Calculated properties

Cs4NiO5 (P-1) by r2SCAN+U -> unit cell volume 490.2 Å³, number of atoms in the cell 20, volume per atom 24.51 Å³
Ag7Ga (Fmmm) by LDA -> unit cell volume 508.5 Å³, number of atoms in the cell 32, volume per atom 15.89 Å³
Rh2O3(II)-type Ga2O3 by PBEsol -> unit cell volume 189.4 Å³, number of formula units Z 4
NiPd2Sn4 (Cm) by r²SCAN -> unit cell volume 275.9 Å³, number of formula units Z 2
Sn3Si4Ge2C3 (Cm) by SG4 -> unit cell volume 436.7 Å³, number of formula units Z 2
Ag5Sn (R32) by HSE06 -> unit cell volume (hexagonal axes, 18 atoms) 334.6 Å³
Hf2NbInC (P4/mmm) by SG4 -> unit cell volume 86.21 Å³, number of atoms in the cell 5
Ba4As2O (I4mm) by r2SCAN+rVV10 -> unit cell volume (Z = 2) 454.7 Å³
Na7LiCaAs (P4/nmm) by PBE -> unit cell volume 645.6 Å³, number of atoms in the cell 20
Nb(O2)F5 (Imm2) by r2SCAN+rVV10 -> unit cell volume 241.0 Å³, number of atoms in the cell 16, volume per atom 15.06 Å³
marcasite-type FeSe2 (Pnnm) by WC -> unit cell volume 95.87 Å³, number of atoms in the cell 6
RbK7Co2O6 (C2/m) by PBE+U -> unit cell volume 705.6 Å³, number of formula units Z 2
Cs3PdPb4 (Pmmn) by r²SCAN -> unit cell volume 718.2 Å³, number of formula units Z 2, volume per atom 44.89 Å³
Ge5S2Te3 (Cm) by PBEsol -> unit cell volume 466.0 Å³, number of atoms in the cell 20
Cs2TiBr6 (Fm-3m) by r²SCAN -> unit cell volume (36 atoms) 1268 Å³
MnNbI4 (P-3m1) by r2SCAN+U+rVV10 -> unit cell volume (6 atoms) 201.1 Å³